| Formula | Space group | Functional | Result |
|---|---|---|---|
| SrBeF4 | I41/amd | r2SCAN0 | volume of the unit cell 325.2 Å³; number of formula units Z 4 |
| Sb2S3 | C2/m | PBE+D3(BJ) | cell volume 476.5 Å³; number of atoms in the cell 20 |
| NiCoZr2Sb2 | No. 122 | DFT-PBEsol | conventional cell volume 441.5 Å³; number of formula units Z 4 |
| BiZn2Br | No. 160 | DFT (LDA) | conventional cell volume (hexagonal axes) 347.8 Å³; number of atoms in the cell 12 |
| MoVS4F | No. 12 | r2SCAN+rVV10 | volume of the unit cell 1543 Å³; number of formula units Z 12 |
| BSc3Al3Sb7 | No. 160 | DFT-PBEsol | cell volume (hexagonal axes, Z = 3) 1247 Å³ |
| ScYNaKTe4 | No. 10 | DFT-HSE06 | unit-cell volume 261.3 Å³; number of formula units Z 1; volume per atom 32.66 Å³ |
| AuRb2I | No. 123 | WC | volume of the conventional unit cell (4 atoms) 149.4 Å³ |
| Al2ScLaO6 | No. 164 | revTPSS | volume of the unit cell 119.7 Å³; number of atoms in the cell 10 |
| AlIn2ScN4 | No. 166 | OFR2 | unit-cell volume (hexagonal axes) 269.6 Å³; number of atoms in the cell 24; volume per atom 11.23 Å³ |
| Fe4Ta7Si2C7 | No. 107 | DFT-r2SCAN | volume of the conventional unit cell 453.6 Å³; number of formula units Z 2 |
| BiAl2AsTe4 | No. 10 | PET-OMat-S (machine-learned potential) | volume of the conventional unit cell (Z = 1) 224.3 Å³ |